Simulation summary

Formula, Symmetry, Functional, Electron occupation of the 5d subshell per europium atom, Occupied Eu 5d band center relative to the Fermi level [eV], Electron occupation of the 4f subshell per europium atom, Occupied Eu 4f band center relative to the Fermi level [eV], Electron occupation of the 5d subshell per gadolinium atom, Occupied Gd 5d band center relative to the Fermi level [eV]
EuGdMg2, P4/mmm, DFT (r2SCAN), 2.0, -1.30, 6.9, -0.46, 2.6, -1.18